compound	space group	functional	result
Mg3Zn2O5	C2/m	rigid-ion Morse (force field)	conventional cell volume (20 atoms) 186.7 Å³
LaAu4Sn	P6/mmm	r2SCAN+SOC	conventional cell volume 133.2 Å³; number of atoms in the cell 6
monoclinic Ti$_5$WOsB$_6$	C2/m, no. 12	r²SCAN	conventional cell volume (Z = 4) 551.2 Å³; volume per atom 10.60 Å³
B2 CoGa	Pm-3m	PBEsol	conventional cell volume 22.90 Å³; number of atoms in the cell 2
rhombohedral BaPdLiGa	R3m, no. 160	PET-OMat-S (machine-learned potential)	conventional cell volume (hexagonal axes) 304.4 Å³; number of formula units Z 3
trigonal calcium nitride hydride (Ca$_2$NH)	P-3m1, no. 164	PW91	conventional cell volume 65.69 Å³; number of atoms in the cell 4
cubic arsenic (As)	Pm-3m, no. 221	RPBE+D3	conventional cell volume 20.05 Å³; number of atoms in the cell 1
tetragonal Cs$_2$AuF$_4$	I4/mmm, no. 139	PBE	conventional cell volume 316.5 Å³; number of atoms in the cell 14
rock-salt zinc oxide	-	PBEsol+D3(BJ)	conventional cell volume 76.05 Å³; number of formula units Z 4
rock-salt aluminum nitride	-	r²SCAN	conventional cell volume (8 atoms) 65.63 Å³
hexagonal tantalum digermanide (TaGe$_2$)	P6$_2$22, no. 180	PBEsol	conventional cell volume (9 atoms) 142.6 Å³; volume per atom 15.85 Å³
monoclinic K$_2$FeGe$_3$Se$_8$	P2$_1$, no. 4	r2SCAN+rVV10	conventional cell volume (Z = 4) 1582 Å³